Within r2SCAN+rVV10, CsGd2Ag3Te5 in Cmcm, orthorhombic is found to have a phonon free energy at 50 K of 15 meV atom⁻¹, a phonon free energy at 100 K of 6 meV atom⁻¹, a phonon free energy at 200 K of -27 meV atom⁻¹, a phonon free energy at 298 K of -72 meV atom⁻¹, a phonon free energy at 600 K of -255 meV atom⁻¹ and a phonon free energy at 1000 K of -558 meV atom⁻¹.
PbZnBP2O9 in P-1 was studied in DFT-r2SCAN, where its elastic constant C24 equals 14.5 GPa, its elastic constant C25 equals -3.5 GPa, its elastic constant C26 equals 15.7 GPa, its elastic constant C34 equals 0.5 GPa, its elastic constant C35 equals -1.7 GPa and its elastic constant C36 equals 3.3 GPa.
1L α-In2Se3 (octahedral In down) supported on PtTe was studied in r2SCAN+rVV10, where its unrelaxed work of separation W_sep equals 0.372 J m⁻², its monolayer–substrate separation equals 3.09 angstrom, its work function Φ of the contact equals 4.77 eV and its change in E_vac after adding the 2D layer equals -0.844 eV.
Within r2SCAN+rVV10, Nb2Te3 in C2/m (at 600 K) is found to have an ω at 50% κ_ph accumulation (100 nm grains) of 47 cm-1 and an ω at 90% κ_ph accumulation (100 nm grains) of 108 cm-1.
Within r2SCAN+U, alpha-MnB2O4 is found to have a m_e* (6° from [10−1]) of 5.9 m_e, an electron effective mass along [010] of 7.7 m_e and a m_e* (6° from [101]) of 12 m_e.
Within DFT-r2SCAN, Ag5In2Sn in I4/mmm is found to have a DOS(E_F) of 0.29 per eV per atom.
The neutral Rh vacancy in Nb3Rh in Pm-3n, cubic (rhodium chemical potential at its upper limit) was studied in DFT-r2SCAN, where its formation energy of the unrelaxed defect equals 4.74 eV and its Δμ_tot equals 0.0 Bohr magnetons.
Within M06-HF, hexagonal WSi2 (under uniaxial strain of -0.8% in the [11-20] direction) is found to have a calculated band gap E_g of 4.93 eV. When WSi2 (hexagonal, P6222) is measured, the band gap is 0.4 eV (film, thermal gap from intrinsic region above 800 K, metastable phase, sheet resistivity vs temperature).
Within DFT-r2SCAN, Y6GeTe2S3 in C2/m, monoclinic (remark: metallic, and in good metals electrons carry most of the heat) is found to have a K/μ of 1.62, a speed of longitudinal sound waves of 5.09 km/s, a transverse acoustic velocity of 2.96 km/s, a mean sound velocity v_m of 3.28 km/s, a θ_D of 336 K and a glass limit of κ_lat of 0.72 W/mK.
Within DFT-HSE06, Mn2HfGe4O12 in P4/nbm, tetragonal is found to have a magnitude of the largest Mn magnetic moment within atomic spheres of 4.23 Bohr magnetons.
Within DFT-r2SCAN, Y2GaGe in P21/m (remark: metallic, and in good metals electrons carry most of the heat) is found to have a K/μ of 1.36, a speed of longitudinal sound waves of 5.25 km/s, a transverse acoustic velocity of 3.20 km/s, a mean sound velocity v_m of 3.54 km/s, a θ_D of 369 K and a glass limit of κ_lat of 0.80 W/mK.
LaCuMgS3 in P21/m was studied in DFT-r2SCAN, where its mean La on-site force constant equals 121 N/m, its mean Cu on-site force constant equals 69 N/m, its mean Mg on-site force constant equals 69 N/m and its mean S on-site force constant equals 104 N/m.
Within r2SCAN+rVV10, C16H10BrN4O3Re in P-1, triclinic is found to have a minimum carbon–hydrogen bond distance d_min of 1.08 angstrom, a minimum carbon–oxygen bond distance d_min of 1.15 angstrom, a minimum carbon–nitrogen bond distance d_min of 1.32 angstrom, a nearest-neighbour spacing d(C–C) of 1.35 angstrom, a minimum rhenium–carbon bond distance d_min of 1.90 angstrom and a minimum hydrogen–bromine bond distance d_min of 2.63 angstrom.
CuPS3 in P42/mnm (at 3 GPa) was studied in DFT-PBEsol (remark: doubtful: the result may have an error that comes from the set-up or the analysis), where its m_e* equals 1.20 m_e.
Zr at the Nd position in NdMoO4Br in P-1, triclinic (2i site at (0.1, 0.36, 0.23)) was studied in r2SCAN with HSE06 band edges (remark: further charges may be stable; 4f levels left out), where its (0/+1) defect level above the top of the valence band equals 1.94 eV and its (0/+1) defect level below the bottom of the conduction band equals 1.13 eV.
Within r2SCAN shifted to the HSE06 gap+SOC, NaLi2I2Br in Cmc21, orthorhombic is found to have a long-wavelength limit of the optical refractive index n_∞ of 1.72, an electronic part of the relative permittivity (ε_el) of 2.96, a refractive index at 589 nm of 1.76, a static electronic birefringence of 0.012, a 589 nm birefringence of 0.014 and an Abbe coefficient of 29.